First-principles data

Sc6In2C (space group Fm-3m) by r2SCAN meta-GGA → nearest neighbours (Sc–C) 2.22 Å, nearest neighbours (Sc–In) 3.21 Å
TlAgThBr6 (space group P-31c) by r²SCAN+rVV10 → nearest neighbours (Th–Br) 2.85 Å, nearest neighbours (Ag–Br) 2.87 Å, nearest neighbours (Tl–Br) 3.24 Å
Hg3SnS2F6 (space group P-3m1) by r2SCAN meta-GGA → nearest neighbours (Sn–F) 1.98 Å, nearest neighbours (Hg–S) 2.38 Å
Co3InGe2 (space group P6/mmm) by r2SCAN meta-GGA → nearest neighbours (Co–Ge) 2.41 Å, nearest neighbours (Co–In) 2.59 Å
Sc4TiSb5 (space group I4/mmm) by r2SCAN meta-GGA → nearest neighbours (Ti–Sb) 2.82 Å, nearest neighbours (Sc–Sb) 2.89 Å
CsPbGaTe3 (space group Cmcm) by r²SCAN+rVV10 → nearest neighbours (Ga–Te) 2.60 Å, nearest neighbours (Pb–Te) 3.16 Å, nearest neighbours (Cs–Te) 3.84 Å
Sr4InBi8 (space group Pmm2) by r²SCAN+rVV10 → nearest neighbours (In–Bi) 2.97 Å, nearest neighbours (Bi–Bi) 3.18 Å, nearest neighbours (Sr–Bi) 3.41 Å, nearest neighbours (Sr–In) 3.67 Å
NbOBr3 (space group P-421m) by r²SCAN+rVV10 → nearest neighbours (Nb–O) 1.79 Å, nearest neighbours (Nb–Br) 2.44 Å
CsAg2AsO4 (space group I-42m) by r2SCAN meta-GGA → nearest neighbours (As–O) 1.70 Å, nearest neighbours (Ag–O) 2.40 Å, nearest neighbours (Cs–O) 2.97 Å
Zn2MnSbO6 (space group P1) by r²SCAN+U → nearest neighbours (Mn–O) 1.91 Å, nearest neighbours (Sb–O) 1.95 Å, nearest neighbours (Zn–O) 1.96 Å
SnCl4·5H2O (space group C2/c) by r²SCAN+rVV10 → nearest neighbours (O–H) 0.97 Å, nearest neighbours (Sn–O) 2.11 Å, nearest neighbours (H–Cl) 2.25 Å, nearest neighbours (Sn–Cl) 2.41 Å
CaNiBi2 (space group P4/nmm) by r²SCAN+rVV10 → nearest neighbours (Ni–Bi) 2.62 Å, nearest neighbours (Bi–Bi) 3.19 Å, nearest neighbours (Ca–Ni) 3.22 Å
MgSi23 (space group Pm-3n) by r2SCAN meta-GGA → nearest neighbours (Si–Si) 2.36 Å, nearest neighbours (Mg–Si) 3.23 Å
Li7Sn2 (space group Cmmm) by r2SCAN meta-GGA → nearest neighbours (Li–Li) 2.68 Å, nearest neighbours (Li–Sn) 2.83 Å
Ba2InV3O11 (space group P21/c) by r2SCAN meta-GGA → nearest neighbours (V–O) 1.64 Å, nearest neighbours (In–O) 2.07 Å, nearest neighbours (Ba–O) 2.55 Å
L21 Fe2TiGa by r2SCAN meta-GGA → nearest neighbours (Fe–Ga) 2.58 Å, nearest neighbours (Fe–Ti) 2.58 Å
Mg2Rh5PtB2 (space group P4/mbm) by r2SCAN meta-GGA → nearest neighbours (Rh–B) 2.11 Å, nearest neighbours (Rh–Pt) 2.68 Å, nearest neighbours (Mg–B) 2.70 Å
SrAuGa (space group Imm2) by r2SCAN meta-GGA → nearest neighbours (Au–Ga) 2.68 Å, nearest neighbours (Sr–Ga) 3.20 Å, nearest neighbours (Sr–Au) 3.23 Å
Ca2Cu3AgAs4 (space group P-4m2) by r2SCAN meta-GGA → nearest neighbours (Cu–As) 2.35 Å, nearest neighbours (Ag–As) 2.61 Å, nearest neighbours (Ca–As) 3.15 Å
TiPd2Cu (space group I4/mmm) by r2SCAN meta-GGA → nearest neighbours (Pd–Cu) 2.69 Å, nearest neighbours (Ti–Pd) 2.69 Å
C10H10N12O2Zn (space group P21/c) by r²SCAN+rVV10 → nearest neighbours (O–H) 0.98 Å, nearest neighbours (C–H) 1.08 Å, nearest neighbours (N–N) 1.31 Å, nearest neighbours (C–N) 1.33 Å, nearest neighbours (Zn–O) 2.08 Å
AgMnUSe4 (space group Imma) by r2SCAN meta-GGA → nearest neighbours (Ag–Se) 2.59 Å, nearest neighbours (Mn–Se) 2.61 Å, nearest neighbours (U–Se) 2.76 Å
La2Si2O7 (space group P21/c) by r2SCAN meta-GGA → nearest neighbours (Si–O) 1.62 Å, nearest neighbours (La–O) 2.38 Å
SrCa4Pd (space group Immm) by r2SCAN meta-GGA → nearest neighbours (Pd–Pd) 2.80 Å, nearest neighbours (Ca–Pd) 2.87 Å, nearest neighbours (Sr–Ca) 3.94 Å